GeNb3O6 (space group P63/mcm) by DFT-r2SCAN => plasma frequency ω<sub>p</sub> 2.10 eV, rms electron group velocity at E<sub>F</sub> 2.92 ×10⁵ m/s, figure of merit ρ<sub>0λ</sub> 36.8 ×10⁻¹⁶ Ω m², minimum plasma frequency 0.33 eV, highest plasma frequency ω<sub>p</sub> in any direction 2.56 eV, ρλ product along the best axis 24.9 ×10⁻¹⁶ Ω m²
Mg3In13 (space group Amm2) by DFT-r2SCAN => plasma frequency ω<sub>p</sub> 6.56 eV, rms electron group velocity at E<sub>F</sub> 10.5 ×10⁵ m/s, figure of merit ρ<sub>0λ</sub> 12.9 ×10⁻¹⁶ Ω m², minimum plasma frequency 6.40 eV, highest plasma frequency ω<sub>p</sub> in any direction 6.72 eV, ρλ product along the best axis 12.5 ×10⁻¹⁶ Ω m²